First-principles data

* GaTaO4 (space group Cmmm), +1% [010] uniaxial strain: optB88-vdW E_strain 0.655 meV/atom, axial stress under uniaxial loading (tensile positive) 2.174 GPa
* ordered AlAs0.5Sb0.5 (space group P-4m2), +1.2% isotropic strain within the (001) plane: PET-OMAD-S (machine-learned potential) E_strain 2.028 meV/atom, average in-plane stress (tensile positive) 1.023 GPa
* tetragonal BaO2 (space group I4/mmm), sheared by +2.4% between the [001] and [110] axes: GGA-PBEsol E_strain 0.895 meV/atom, shear stress σ_s 0.746 GPa
* zinc-blende ZnS (space group F-43m), sheared by +4.5% between the [110] and [001] axes: GGA-PBEsol E_strain 5.928 meV/atom, shear stress σ_s 2.179 GPa
* W2MnPtNi2 (space group P4mm), +1.6% isotropic strain within the (100) plane: PET-OMat-S (machine-learned potential) E_strain 4.114 meV/atom, average in-plane stress (tensile positive) 3.507 GPa
* Sr2CuInO3S (space group P4/nmm), +1.6% isotropic strain within the (001) plane: r²SCAN E_strain 4.685 meV/atom, average in-plane stress (tensile positive) 2.832 GPa
* ordered GaP0.5Sb0.5 (space group R3m), +2.4% isotropic strain within the (0001) plane: optB88-vdW E_strain 10.56 meV/atom, average in-plane stress (tensile positive) 2.753 GPa
* Cd2ZnS2Te (space group P3m1), +0.75% [1-100] uniaxial strain: DFT-LDA E_strain 0.164 meV/atom, axial stress under uniaxial loading (tensile positive) 0.338 GPa
* FeRh4AuGa2 (space group P4/mmm), +3% biaxial (001) strain at constant perpendicular cell length: PET-OMat-S (machine-learned potential) (remark: doubtful: it relaxed to a cell whose proportions differ from the given one's by over 8%) E_strain 28.51 meV/atom, average in-plane stress (tensile positive) 9.861 GPa
* Pb3Sn2S4Se (space group R3m), -0.8% biaxial strain in the (0001) plane: DFT-LDA E_strain 0.904 meV/atom, average in-plane stress (tensile positive) -0.738 GPa
* ilmenite-type CaSnO3, -1.5% isotropic strain within the (0001) plane: rigid-ion Morse (force field) E_strain 5.223 meV/atom, average in-plane stress (tensile positive) -4.227 GPa
* Cs2ScI5 (space group P4/mmm), uniaxial ε_[001] = +1.5%, ε_⊥ = 0: r²SCAN E_strain 0.976 meV/atom, axial stress under uniaxial loading (tensile positive) 0.443 GPa
* In6NP4As (space group R3), +1% biaxial strain in the (0001) plane: DFT-LDA E_strain 2.207 meV/atom, average in-plane stress (tensile positive) 1.492 GPa
* Sc5Pt4Sn (space group P4/mmm), +0.8% [100] uniaxial strain: r²SCAN (remark: doubtful: the k-mesh, or the interpolation on it, may be too coarse) E_strain 0.299 meV/atom, axial stress under uniaxial loading (tensile positive) 0.351 GPa
* GeSi2 (space group I-4m2), +2.4% [001] uniaxial strain: PET-OMAD-S (machine-learned potential) E_strain 3.466 meV/atom, axial stress under uniaxial loading (tensile positive) 2.296 GPa
* TaRhCoZn (space group F-43m), +1.2% isotropic strain within the (110) plane: PET-OMat-S (machine-learned potential) E_strain 3.756 meV/atom, average in-plane stress (tensile positive) 3.450 GPa
* α-CO, -1.2% [001] uniaxial strain: r2SCAN+D4 (remark: doubtful: the cell may not be fully relaxed) E_strain 1.030 meV/atom, axial stress under uniaxial loading (tensile positive) 0.097 GPa
* ordered Ga0.5Al0.5N (space group P4/nmm), +0.8% isotropic strain within the (001) plane: revTPSS E_strain 1.181 meV/atom, average in-plane stress (tensile positive) 3.219 GPa
* BiNiO3 (space group R3c), +2% uniaxial strain along [0001], other dimensions held: GGA-PBEsol E_strain 1.981 meV/atom, axial stress under uniaxial loading (tensile positive) 3.298 GPa
* In4As2PSb (space group I-4), -1% biaxial strain in the (001) plane: PET-MAD-S 1.6 (machine-learned potential) E_strain 1.217 meV/atom, average in-plane stress (tensile positive) -0.671 GPa
* SrPbCu4O6 (space group C2/m), -4.5% uniaxial strain along [100], other dimensions held: SevenNet-0 (machine-learned potential) E_strain 23.71 meV/atom, axial stress under uniaxial loading (tensile positive) -13.19 GPa
* PbCdSnS3 (space group P3m1), +1.5% biaxial strain in the (0001) plane: vdW-DF3-opt1 E_strain 2.938 meV/atom, average in-plane stress (tensile positive) 1.349 GPa
* Ba2HfSe4 (space group I4/mmm), +1.5% biaxial (001) strain at constant perpendicular cell length: mBEEF E_strain 4.770 meV/atom, average in-plane stress (tensile positive) 1.700 GPa
* ZnHgS2 (space group Pmn21), +1.5% biaxial strain in the (001) plane, other dimensions held: PET-OMAD-S (machine-learned potential) E_strain 4.751 meV/atom, average in-plane stress (tensile positive) 2.119 GPa